Calculated properties

monoclinic AlGaO3 was studied in PBE, where its unit-cell volume (20 atoms) equals 204.1 Å³.

Sr23CePoTe7O48 in #1 was studied in r2SCANh, where its unit-cell volume (80 atoms) equals 1198 Å³.

cubic spinel Zn2GeO4 was studied in PET-MAD-S 1.6 (machine-learned potential), where its unit-cell volume (Z = 8) equals 576.2 Å³.

TaMoN2 in #187 was studied in PET-OMAD-S (machine-learned potential), where its unit-cell volume (8 atoms) equals 81.66 Å³ and its volume per atom equals 10.21 Å³.

Within r2SCAN-L, TaRu2Ag in #119 is found to have a unit-cell volume of 123.7 Å³, a number of formula units Z of 2 and a volume per atom of 15.47 Å³.

Within vdW-DF, Ba2AlSnAs in #11 is found to have a unit-cell volume of 382.4 Å³, a number of formula units Z of 2 and a volume per atom of 38.24 Å³.

Within r2SCAN, GdBi3O6 in #206 is found to have a unit-cell volume (Z = 8) of 1339 Å³.

Ge2Sn in #141 was studied in PET-OMAD-S (machine-learned potential), where its unit-cell volume equals 319.6 Å³, its number of formula units Z equals 4 and its volume per atom equals 26.63 Å³.

Within PBE, AuCuPtSn in #216 is found to have a unit-cell volume (Z = 4) of 271.0 Å³.

RhB2 in Pmmn was studied in AM05, where its unit-cell volume equals 54.03 Å³, its number of atoms in the cell equals 6 and its volume per atom equals 9.005 Å³.

CuSrLaTeO6 in #216 was studied in PBE, where its unit-cell volume (Z = 4) equals 531.4 Å³ and its volume per atom equals 13.28 Å³.

Within r2SCAN, Re4S4Te3Se in R3m is found to have a unit-cell volume (hexagonal axes, 36 atoms) of 756.9 Å³ and a volume per atom of 21.02 Å³.

Within r2SCAN, Cr2MnGeC6Te2 in #156 is found to have a unit-cell volume (Z = 1) of 203.3 Å³.

CsZnAmS3 in Cmcm was studied in r2SCAN, where its unit-cell volume (Z = 4) equals 686.2 Å³.

InGa2BP4 in Pm was studied in PBEsol, where its unit-cell volume equals 151.6 Å³ and its number of atoms in the cell equals 8.

In2AsPS6 in #47 was studied in PET-OMAD-S (machine-learned potential), where its unit-cell volume (20 atoms) equals 466.1 Å³.

Mo6SbS8 in #148 was studied in PBE, where its unit-cell volume (hexagonal axes) equals 838.6 Å³, its number of formula units Z equals 3 and its volume per atom equals 18.64 Å³.

Within r2SCAN+rVV10, TlReOBr4 in C2/m is found to have a unit-cell volume of 360.5 Å³, a number of formula units Z of 2 and a volume per atom of 25.75 Å³.

LiNbO3-type MgSnO3 was studied in HSE06, where its unit-cell volume (hexagonal axes, Z = 6) equals 332.1 Å³ and its volume per atom equals 11.07 Å³.

Within PET-MAD-S 1.6+D3(BJ) (machine-learned potential), MgCdSSe in #25 is found to have a unit-cell volume (4 atoms) of 100.9 Å³ and a volume per atom of 25.23 Å³.

Within r2SCAN+U, AgMn3O6 in #10 is found to have a unit-cell volume of 252.8 Å³, a number of atoms in the cell of 20 and a volume per atom of 12.64 Å³.

LaGaSe2 in #4 was studied in AM05, where its unit-cell volume (Z = 2) equals 196.0 Å³.

full-Heusler Mn2VAl was studied in PBEsol, where its unit-cell volume equals 189.3 Å³, its number of atoms in the cell equals 16 and its volume per atom equals 11.83 Å³.

Within PET-OMat-S (machine-learned potential), MgMnBi2S4Br2 in C2/m (remark: not the ground state) is found to have a unit-cell volume (20 atoms) of 486.2 Å³ and a volume per atom of 24.31 Å³.

Within r2SCAN, MgPtSn2 in #156 is found to have a unit-cell volume of 194.8 Å³ and a number of atoms in the cell of 8.

AgRh4Ti5 in P4/mmm was studied in PBEsol, where its unit-cell volume equals 148.8 Å³ and its number of atoms in the cell equals 10.

Ag3Al2GaSe6 in P31m was studied in PET-OMat-S (machine-learned potential), where its unit-cell volume equals 267.1 Å³, its number of formula units Z equals 1 and its volume per atom equals 22.25 Å³.

Within PBEsol, layered LiRhO2 in #166 is found to have a unit-cell volume (hexagonal axes, 12 atoms) of 111.8 Å³ and a volume per atom of 9.313 Å³.

Within r2SCAN, MgPd5 in #12 is found to have a unit-cell volume (12 atoms) of 181.0 Å³ and a volume per atom of 15.08 Å³.

NiCuSi2 in #47 was studied in r2SCAN, where its unit-cell volume equals 402.2 Å³ and its number of atoms in the cell equals 32.

CSi7 in Pm was studied in PBEsol, where its unit-cell volume equals 137.2 Å³ and its number of atoms in the cell equals 8.

AlCu in #123 was studied in PET-OMAD-S (machine-learned potential), where its unit-cell volume equals 25.97 Å³ and its number of atoms in the cell equals 2.